First-principles data

crystal	symmetry	functional	result
PtVS2	R-3m	r²SCAN	interband ε2 (0.5 eV) 44; interband ε2 (0.75 eV) 39; interband ε2 (1 eV) 33; interband ε2 (1.25 eV) 30; interband ε2 (1.5 eV) 23; interband ε2 (2 eV) 15
Y₃ZnN	No. 221	r²SCAN	interband ε2 (3 eV) 12; interband ε2 (5 eV) 6.7
Cu₈ZnIn₃	No. 160	r²SCAN	interband ε2 (0.5 eV) 77; interband ε2 (0.75 eV) 16; interband ε2 (1 eV) 8.1; interband ε2 (1.25 eV) 22; interband ε2 (1.5 eV) 40; interband ε2 (2 eV) 19
Sc₆GeAs₅	No. 12	r²SCAN	interband ε2 (0.5 eV) 30; interband ε2 (0.75 eV) 24; interband ε2 (1 eV) 15; interband ε2 (1.25 eV) 13; interband ε2 (1.5 eV) 12; interband ε2 (2 eV) 11
Ca3PdSn3Bi2	P-62m	r²SCAN+rVV10	interband ε2 (0.5 eV) 61; interband ε2 (0.75 eV) 30; interband ε2 (1 eV) 21; interband ε2 (1.25 eV) 14; interband ε2 (1.5 eV) 15; interband ε2 (2 eV) 16
HfTiSbP	No. 186	r²SCAN	interband ε2 (0.5 eV) 57; interband ε2 (0.75 eV) 42; interband ε2 (1 eV) 35; interband ε2 (1.25 eV) 26; interband ε2 (1.5 eV) 19; interband ε2 (2 eV) 17
BaBi	No. 12	r²SCAN+rVV10	interband ε2 (0.5 eV) 2.2; interband ε2 (0.75 eV) 4.3; interband ε2 (1 eV) 5.7; interband ε2 (1.25 eV) 5.2; interband ε2 (1.5 eV) 7.0; interband ε2 (2 eV) 9.8
omega-niobium	-	r²SCAN	interband ε2 (3 eV) 21; interband ε2 (5 eV) 12